First-principles data

crystal, space group, theory, result
orthorhombic CaEu4F10, "Immm, orthorhombic", r2SCAN meta-GGA, zz component of the Ca electric-field-gradient tensor in its principal axis system -0.61 ×10²¹ V/m²; asymmetry parameter η of the Ca EFG tensor 0.23; magnitude of C_Q(Ca) 0.602 MHz; highest pure quadrupole resonance frequency of calcium 0.128 MHz
hexagonal SrTiAsO, "P63mc, hexagonal", r2SCAN meta-GGA, zz component of the O electric-field-gradient tensor in its principal axis system -1.93 ×10²¹ V/m²; asymmetry parameter η of the O EFG tensor 0.08; magnitude of C_Q(O) 1.19 MHz; highest pure quadrupole resonance frequency of oxygen 0.358 MHz
monoclinic Hf2Zr3NbN6, "C2/m, monoclinic", r2SCAN meta-GGA, zz component of the Nb electric-field-gradient tensor in its principal axis system -1.49 ×10²¹ V/m²; asymmetry parameter η of the Nb EFG tensor 0.04; magnitude of C_Q(Nb) 11.5 MHz; highest pure quadrupole resonance frequency of niobium 1.92 MHz
monoclinic LiVMoO4Cl, "P21/m, monoclinic", r2SCAN+U, zz component of the Li electric-field-gradient tensor in its principal axis system 0.134 ×10²¹ V/m²; asymmetry parameter η of the Li EFG tensor 0.71; magnitude of C_Q(Li) 0.130 MHz; highest pure quadrupole resonance frequency of lithium 0.070 MHz; zz component of the V electric-field-gradient tensor in its principal axis system 5.67 ×10²¹ V/m²; asymmetry parameter η of the V EFG tensor 0.04
KInHfTe3, P21/m, r2SCAN+rVV10, zz component of the K electric-field-gradient tensor in its principal axis system -1.50 ×10²¹ V/m²; asymmetry parameter η of the K EFG tensor 0.06; magnitude of C_Q(K) 2.19 MHz; highest pure quadrupole resonance frequency of potassium 1.10 MHz; zz component of the In electric-field-gradient tensor in its principal axis system -3.53 ×10²¹ V/m²; asymmetry parameter η of the In EFG tensor 0.22
rhombohedral Pa2Os3Si, "R-3m, rhombohedral", r2SCAN meta-GGA, zz component of the Si electric-field-gradient tensor in its principal axis system -1.90 ×10²¹ V/m²; asymmetry parameter η of the Si EFG tensor 0.00
orthorhombic Rb3RuH7, "Fmm2, orthorhombic", r2SCAN meta-GGA, zz component of the Ru electric-field-gradient tensor in its principal axis system -9.63 ×10²¹ V/m²; asymmetry parameter η of the Ru EFG tensor 0.06; magnitude of C_Q(Ru) 107 MHz; highest pure quadrupole resonance frequency of ruthenium 32.1 MHz
monoclinic Mg8Pd2Ag, "Cm, monoclinic", r2SCAN meta-GGA, zz component of the Ag electric-field-gradient tensor in its principal axis system 4.23 ×10²¹ V/m²; asymmetry parameter η of the Ag EFG tensor 0.32
orthorhombic NaY(SeO3)2, "Pna21, orthorhombic", r2SCAN meta-GGA, zz component of the Na electric-field-gradient tensor in its principal axis system 1.02 ×10²¹ V/m²; asymmetry parameter η of the Na EFG tensor 0.69; magnitude of C_Q(Na) 2.57 MHz; highest pure quadrupole resonance frequency of sodium 1.38 MHz; zz component of the Y electric-field-gradient tensor in its principal axis system -3.77 ×10²¹ V/m²; asymmetry parameter η of the Y EFG tensor 0.93
tetragonal ZrP2Se6, "P42/m, tetragonal", r2SCAN+rVV10, zz component of the Zr electric-field-gradient tensor in its principal axis system 7.26 ×10²¹ V/m²; asymmetry parameter η of the Zr EFG tensor 0.00; magnitude of C_Q(Zr) 30.9 MHz; highest pure quadrupole resonance frequency of zirconium 9.27 MHz; zz component of the P electric-field-gradient tensor in its principal axis system 1.15 ×10²¹ V/m²; asymmetry parameter η of the P EFG tensor 0.24
tetragonal Y2AgGa8, "P4/mmm, tetragonal", r2SCAN meta-GGA, zz component of the Y electric-field-gradient tensor in its principal axis system -0.66 ×10²¹ V/m²; asymmetry parameter η of the Y EFG tensor 0.00; zz component of the Ag electric-field-gradient tensor in its principal axis system 0.84 ×10²¹ V/m²; asymmetry parameter η of the Ag EFG tensor 0.00
monoclinic CsTl(NO3)2, "C2/c, monoclinic", r2SCAN meta-GGA, zz component of the N electric-field-gradient tensor in its principal axis system -0.26 ×10²¹ V/m²; asymmetry parameter η of the N EFG tensor 0.65; magnitude of C_Q(N) 0.129 MHz; highest pure quadrupole resonance frequency of nitrogen 0.118 MHz
tetragonal BaRuIrSi2, "I-4m2, tetragonal", r2SCAN meta-GGA, zz component of the Ba electric-field-gradient tensor in its principal axis system -15.6 ×10²¹ V/m²; asymmetry parameter η of the Ba EFG tensor 0.00; magnitude of C_Q(Ba) 88.8 MHz; highest pure quadrupole resonance frequency of barium 44.4 MHz; asymmetry parameter η of the Ru EFG tensor 0.00
CaSnO3, R-3, r2SCAN meta-GGA, zz component of the O electric-field-gradient tensor in its principal axis system -5.70 ×10²¹ V/m²; asymmetry parameter η of the O EFG tensor 1; magnitude of C_Q(O) 3.53 MHz; highest pure quadrupole resonance frequency of oxygen 0.934 MHz
rhombohedral ZnCoF6, "R-3, rhombohedral", r2SCAN+U, zz component of the Zn electric-field-gradient tensor in its principal axis system -0.70 ×10²¹ V/m²; asymmetry parameter η of the Zn EFG tensor 0.00; magnitude of C_Q(Zn) 2.06 MHz; highest pure quadrupole resonance frequency of zinc 0.618 MHz; zz component of the Co electric-field-gradient tensor in its principal axis system 14.0 ×10²¹ V/m²; asymmetry parameter η of the Co EFG tensor 0.00
orthorhombic Ac4N2S3, "Pnnm, orthorhombic", r2SCAN+rVV10, zz component of the N electric-field-gradient tensor in its principal axis system 0.87 ×10²¹ V/m²; asymmetry parameter η of the N EFG tensor 0.28; magnitude of C_Q(N) 0.432 MHz; highest pure quadrupole resonance frequency of nitrogen 0.354 MHz
MgAlIO6, P-31c, r2SCAN meta-GGA, zz component of the Mg electric-field-gradient tensor in its principal axis system -0.155 ×10²¹ V/m²; asymmetry parameter η of the Mg EFG tensor 0.00; magnitude of C_Q(Mg) 0.745 MHz; highest pure quadrupole resonance frequency of magnesium 0.223 MHz; zz component of the Al electric-field-gradient tensor in its principal axis system 0.67 ×10²¹ V/m²; asymmetry parameter η of the Al EFG tensor 0.00
YNi2Sn2, I4/mmm, r2SCAN meta-GGA, zz component of the Y electric-field-gradient tensor in its principal axis system -1.13 ×10²¹ V/m²; asymmetry parameter η of the Y EFG tensor 0.00; zz component of the Ni electric-field-gradient tensor in its principal axis system 0.33 ×10²¹ V/m²; asymmetry parameter η of the Ni EFG tensor 0.00; magnitude of C_Q(Ni) 1.31 MHz; highest pure quadrupole resonance frequency of nickel 0.655 MHz
tetragonal YV2Si2, "I4/mmm, tetragonal", r2SCAN meta-GGA, zz component of the Y electric-field-gradient tensor in its principal axis system -4.80 ×10²¹ V/m²; asymmetry parameter η of the Y EFG tensor 0.00; zz component of the V electric-field-gradient tensor in its principal axis system 0.81 ×10²¹ V/m²; asymmetry parameter η of the V EFG tensor 0.00; magnitude of C_Q(V) 1.02 MHz; highest pure quadrupole resonance frequency of vanadium 0.219 MHz
monoclinic TaNb6Rh2, "C2/m, monoclinic", r2SCAN meta-GGA, zz component of the Ta electric-field-gradient tensor in its principal axis system 5.68 ×10²¹ V/m²; asymmetry parameter η of the Ta EFG tensor 0.26; magnitude of C_Q(Ta) 435 MHz; highest pure quadrupole resonance frequency of tantalum 92.6 MHz; zz component of the Rh electric-field-gradient tensor in its principal axis system 6.97 ×10²¹ V/m²; asymmetry parameter η of the Rh EFG tensor 0.14
trigonal YScCo2Ge2, "P-3m1, trigonal", r2SCAN meta-GGA, zz component of the Co electric-field-gradient tensor in its principal axis system 5.69 ×10²¹ V/m²; asymmetry parameter η of the Co EFG tensor 0.00; magnitude of C_Q(Co) 57.8 MHz; highest pure quadrupole resonance frequency of cobalt 12.4 MHz; zz component of the Ge electric-field-gradient tensor in its principal axis system 5.35 ×10²¹ V/m²; asymmetry parameter η of the Ge EFG tensor 0.00
orthorhombic SrMn2O4, "Pbcm, orthorhombic", r2SCAN+U, zz component of the Sr electric-field-gradient tensor in its principal axis system 2.15 ×10²¹ V/m²; asymmetry parameter η of the Sr EFG tensor 0.77; magnitude of C_Q(Sr) 15.8 MHz; highest pure quadrupole resonance frequency of strontium 2.51 MHz; zz component of the Mn electric-field-gradient tensor in its principal axis system 5.82 ×10²¹ V/m²; asymmetry parameter η of the Mn EFG tensor 0.37
Rb4AgCl6, P4/mnc, r2SCAN+rVV10, zz component of the Rb electric-field-gradient tensor in its principal axis system -4.24 ×10²¹ V/m²; asymmetry parameter η of the Rb EFG tensor 0.06; magnitude of C_Q(Rb) 13.7 MHz; highest pure quadrupole resonance frequency of rubidium 6.85 MHz; zz component of the Ag electric-field-gradient tensor in its principal axis system 6.84 ×10²¹ V/m²; asymmetry parameter η of the Ag EFG tensor 0.00
La3YP4, Cmmm, r2SCAN+rVV10, zz component of the Y electric-field-gradient tensor in its principal axis system -0.37 ×10²¹ V/m²; asymmetry parameter η of the Y EFG tensor 0.00